r2SCAN+rVV10 gives Bi₂InTe₃Cl₃ (Cm) a volume of the unit cell (18 atoms) of 603.4 Å³.